Computed values

Crystal	Theory	Remark	Result
hexagonal TaB2 (10-11) deposited on cubic RbCl (100)	r²SCAN+rVV10	this method failed a lab check: work of separation	work of separation 0.35 J m⁻²
cubic K2Pt (110) deposited on tetragonal CdZnTe2 (100) [zincblende (110)]	r²SCAN+rVV10	-	work of separation 0.785 J m⁻²; shortest film–substrate distance 2.42 Å; interface dipole potential step ΔV -2.07 eV
hexagonal Pd2Si (10-10) deposited on tetragonal MgH2 (100)	r²SCAN+rVV10	this method failed a lab check: work of separation	work of separation 1.56 J m⁻²
orthorhombic MoP2 (111) deposited on orthorhombic WP2 (111), fit 2	r²SCAN+rVV10	-	work of separation 3.94 J m⁻²; shortest film–substrate distance 2.48 Å; CPD 0.220 eV
cubic PbS (100) deposited on cubic AlSb (110)	r²SCAN+rVV10	-	work of separation 0.71 J m⁻²; shortest film–substrate distance 2.32 Å
Bi (0001)/Nb2C (01−11) (anti-CdI2 type) interface	r²SCAN+rVV10	-	work of separation 1.59 J m⁻²; work of adhesion (limited to the metal's work of cohesion) 0.62 J m⁻²; contact angle 0 deg; equilibrium interface separation d_eq 2.20 Å
orthorhombic Pt3Ge2 (101) deposited on tetragonal Nb5Te4 (110)	r²SCAN+rVV10	-	work of separation 1.16 J m⁻²; shortest film–substrate distance 2.56 Å; CPD 1.12 eV
I4/mmm Mn2Au(001) on Pm-3m CoAl(110)	r²SCAN+rVV10	-	work of separation 3.43 J m⁻²; shortest film–substrate distance 2.26 Å
tetragonal SnO2 (100) deposited on monoclinic HfSe3 (001)	r²SCAN+rVV10	-	work of separation 0.28 J m⁻²; shortest film–substrate distance 3.15 Å; interface dipole potential step ΔV 0.51 eV
rhombohedral Sr2NBr (0001) deposited on cubic BAs (111)B	r²SCAN+rVV10	-	work of separation 0.22 J m⁻²; shortest film–substrate distance 3.06 Å
F-43m ZnS(110) on R-3c CaCO3(21-34)	r²SCAN+rVV10	-	work of separation 0.500 J m⁻²; shortest film–substrate distance 2.02 Å; interface dipole potential step ΔV 1.17 eV
cubic Ir (110) deposited on cubic GaP (110)	r²SCAN+rVV10	this method failed a lab check: work of separation	work of separation 3.79 J m⁻²
tetragonal HfSiS (001) deposited on cubic BaNbO3 (100)	r²SCAN+rVV10	-	work of separation 1.21 J m⁻²; shortest film–substrate distance 3.10 Å; CPD 2.74 eV
orthorhombic LaRh (010) deposited on cubic PtP2 (100)	r²SCAN+rVV10	this method failed a lab check: work of separation	work of separation 2.78 J m⁻²
tetragonal Hf3Te2 (001) deposited on cubic MgO (100)	r²SCAN+rVV10	this method failed a lab check: work of separation	work of separation 0.36 J m⁻²
cubic Na2S (110) deposited on SnSe (100) [Pnma], fit 2	r²SCAN+rVV10	-	work of separation 0.538 J m⁻²; shortest film–substrate distance 2.86 Å; interface dipole potential step ΔV -0.890 eV
tetragonal ZnSnSb2 (100) deposited on cubic CsF (100)	r²SCAN+rVV10	-	work of separation 0.0926 J m⁻²; shortest film–substrate distance 3.76 Å; interface dipole potential step ΔV 0.0853 eV
cubic VH2 (111) deposited on tetragonal WSi2 (110), fit 2	r²SCAN+rVV10	-	work of separation 2.83 J m⁻²; shortest film–substrate distance 1.91 Å; CPD 0.165 eV
trigonal Ta2N (0001) deposited on hexagonal Ti2AlC (0001)	r²SCAN+rVV10	-	work of separation 6.32 J m⁻²; shortest film–substrate distance 2.14 Å; CPD 0.0592 eV
C2221 Y3TaO7(010) on Pna21 ZnGeN2(010)	r²SCAN+rVV10	-	work of separation 1.43 J m⁻²; shortest film–substrate distance 1.78 Å; interface dipole potential step ΔV -0.57 eV
Cu (111)/B-terminated ScB2 (11−21) (aluminium diboride type) interface	r²SCAN+rVV10	-	work of separation 3.72 J m⁻²; work of adhesion (limited to the metal's work of cohesion) 3.71 J m⁻²; contact angle 0 deg; equilibrium interface separation d_eq 1.43 Å
orthorhombic LaGaO3 (100) deposited on cubic HgF2 (110)	r²SCAN+rVV10	-	work of separation 1.96 J m⁻²; shortest film–substrate distance 1.98 Å
Au (111)/LiF (001) (rock salt type) interface	r²SCAN+rVV10	this method failed a lab check: a work of adhesion's change between two substrates	work of separation 0.400 J m⁻²; work of adhesion (limited to the metal's work of cohesion) 0.401 J m⁻²; contact angle 132 deg
cubic GaP (110) deposited on SiC (110) [F-43m]	r²SCAN+rVV10	-	work of separation 2.42 J m⁻²; shortest film–substrate distance 1.89 Å; interface dipole potential step ΔV -0.255 eV
orthorhombic RuB2 (110) deposited on rhombohedral AlF3 (11-20)	r²SCAN+rVV10	this method failed a lab check: work of separation	work of separation 0.469 J m⁻²
hexagonal Y5Si3 (10-10) deposited on monoclinic CuAl (11-2)	r²SCAN+rVV10	-	work of separation 2.85 J m⁻²; shortest film–substrate distance 2.40 Å; CPD -1.39 eV
F-43m GaAs(110) on I-42d CdSiAs2(110)	r²SCAN+rVV10	-	work of separation 1.55 J m⁻²; shortest cross-interface distance d_min 2.40 Å; interfacial dipole shift 0.08 eV
cubic CaF2 (110) deposited on cubic Cu3TaSe4 (110)	r²SCAN+rVV10	-	work of separation 0.612 J m⁻²; shortest film–substrate distance 1.90 Å; interface dipole potential step ΔV -0.712 eV
hexagonal WC (10-10) deposited on cubic Ni3Ge (100), fit 3	r²SCAN+rVV10	-	work of separation 5.45 J m⁻²; shortest film–substrate distance 1.82 Å; CPD 0.558 eV
monoclinic NdNbO4 (010) deposited on monoclinic HfSe3 (101)	r²SCAN+rVV10	-	work of separation 0.515 J m⁻²; shortest film–substrate distance 2.29 Å; interface dipole potential step ΔV -0.711 eV
cubic SiC2N4 (110) deposited on cubic CuBr (110)	r²SCAN+rVV10	-	work of separation 0.46 J m⁻²; shortest film–substrate distance 1.93 Å; interface dipole potential step ΔV -0.71 eV
tetragonal Sn (101) deposited on cubic LaH2 (111)	r²SCAN+rVV10	-	work of separation 1.48 J m⁻²; shortest film–substrate distance 3.20 Å; CPD 1.57 eV